Within DFT-r2SCAN, CsBC3BrF9 [P213] is found to have a V/N of 15.9 A^3/atom.
A native Se interstitial in Mg2CdSe3 [Cc] was studied in r²SCAN+rVV10 with HSE06 band edges, where its full width at half maximum of the emission band at 300 K for electron capture at charge +1 equals 0.34 eV.
dimagnesium cobalt pentahydride (Mg2CoH5) [I4mm] was studied in DFT-HSE06, where its calculated VBM–CBM gap equals 1.03 eV. In experiments on Mg2CoH5 (P4/nmm), the band gap is 2.0 eV (empty Mg p-states to valence band edge, X-ray absorption and emission).
Within DFT-HSE06, TiTaSe [P4/nmm] is found to have a calculated VBM–CBM gap of 0.00 eV.